First-principles data

r²SCAN+rVV10 predicts that Ca2Sn3Bi3 [P-62m, no. 189] has an electrons per atom (filled shells, Sn 5s) of 1.7, a band centre from the Fermi level (filled shells, Sn 5s) of -6.82 eV, an electrons per atom (filled shells, Sn 5p) of 2.4, an electrons per atom (filled shells, Bi 6s) of 1.8, a band centre from the Fermi level (filled shells, Bi 6s) of -10.78 eV and an electrons per atom (filled shells, Bi 6p) of 3.8.

r²SCAN shifted to the HSE06 gap gives Sr2GdOsO6 [P21/c, no. 14] a calculated onset above band gap of 0.65 eV, an onset of direct absorption at 10 per μm of 2.97 eV, a direct absorption at 589 nm of 0.00 per μm and an efficiency of an ideal solar cell 0.5 μm thick by direct absorption of 6.2 %.

DFT-r2SCAN predicts that BaSrO2 [R-3m, no. 166] has a thermal pressure at 300 K (a) of 3.4 MPa/K, a thermal pressure at 300 K (b) of 3.4 MPa/K and a thermal pressure at 300 K (c) of 3.4 MPa/K.

DFT-r2SCAN gives ZnMoN2 [P63/mmc, no. 194] (biaxially strained by +1% in the (0001) plane, cell otherwise fixed) a mean distance to the nearest neighbour of 2.146 Å, a shortest distance from Mo to its first shell of neighbours of 2.131 Å and a longest distance from Mo to its first shell of neighbours of 2.131 Å.

r²SCAN+U predicts that CuMnTeO6 [Pc] has a lead of the best altermagnetic order over the best other of -4.9 meV per magnetic atom.

DFT-HSE06 gives Au2In2Sb [P-3m1, no. 164] ([11-20] axis strained uniaxially by -1.5%) a volume of 24.2 Å³ per atom.

DFT-r2SCAN predicts that YPt2Zn3 [Immm, no. 71] has an absorption of a small sphere in water (400 to 700 nm) of 20 μm²/μm³ and an absorption of a small sphere in water (700 to 1350 nm) of 4.2 μm²/μm³.

DFT-r2SCAN gives SrPtZn4 [P-6m2, no. 187] a field gradient Vzz (Sr) of 8.12 ×10²¹ V/m², a field gradient's asymmetry (Sr) of 0.00, a quadrupole coupling size (Sr) of 59.9 MHz and a highest NQR line (Sr) of 9.98 MHz.

r²SCAN+rVV10 gives C6H6O5S [P21/c, no. 14] a formation energy of -0.49 eV per atom.

DFT-PBEsol gives Na2TaVSe4 [P-6m2, no. 187] a calculated widest gap near the Fermi level of 0.247 eV and a calculated gap between filled and empty levels of 0.247 eV.

DFT-r2SCAN gives Ni2Si [P4/nmm, no. 129] a width of hyperbolic range of 0.00 eV and a mean interband ε2 from 800 to 2500 nm of 41.

DFT-r2SCAN gives Ru2Ir2PtB5 [Imm2, no. 44] a density of 13.09 g/cm³, an energy above competing phases of 29 meV/atom, a cohesive energy of 6.64 eV/atom and a states at Fermi level of 0.45 per eV per atom.